Simulation summary

Q: What does PBEsol give for YScGaN<sub>3</sub> (P3m1, trigonal)?
A: The S at 298.15 K is 119.28 J/(mol K), the mean electronic dielectric constant ε<sub>∞</sub> is 9.815 and the direction-averaged n(0) is 3.133.

Q: What does PET-OMAD-S (machine-learned potential) give for KSnBi (P6<sub>3</sub>mc, hexagonal)?
A: The S at 298.15 K is 153.06 J/(mol K).

Task: estimate the PET-OMAD-S (machine-learned potential) result for D022 titanium trialuminide (TiAl3) (I4/mmm, tetragonal).
Answer: S at 298.15 K 91.24 J/(mol K)
As measured, it has a standard entropy of 94.56 J/(mol K) (298 K).

Q: What does PBEsol give for carbon dioxide (CO2) (I-42d, tetragonal)?
A: The S at 298.15 K is 21.066 J/(mol K).

Task: estimate the PBEsol result for KLiTe (P4/nmm, tetragonal).
Answer: S at 298.15 K 113.64 J/(mol K)

Task: estimate the PBEsol result for LiBaAs (P6<sub>3</sub>/mmc, hexagonal).
Answer: S at 298.15 K 111.06 J/(mol K)

Task: estimate the PET-OMAD-S (machine-learned potential) result for hexagonal close-packed ruthenium (Ru) (at a pressure of 3 GPa).
Answer: S at 298.15 K 26.42 J/(mol K)
Experiment gives Ru (P63/mmc) at ambient pressure a standard entropy of 29 J/(mol K) (298 K).

Q: What does PBEsol give for MgBeSe<sub>2</sub> (P3m1, trigonal)?
A: The S at 298.15 K is 113.68 J/(mol K).

Task: estimate the PBEsol result for ordered Ga<sub>0.5</sub>Al<sub>0.5</sub>Sb (R3m, rhombohedral).
Answer: S at 298.15 K 71.50 J/(mol K)

Task: estimate the PBEsol result for KBiS2 (R-3m).
Answer: S at 298.15 K 151.96 J/(mol K)

Task: estimate the PBEsol result for ordered Hg<sub>0.5</sub>Zn<sub>0.5</sub>Te (P3m1, trigonal).
Answer: S at 298.15 K 95.30 J/(mol K)

Task: estimate the PET-OMAD-S (machine-learned potential) result for CaBGeH (P3m1, trigonal).
Answer: S at 298.15 K 67.04 J/(mol K)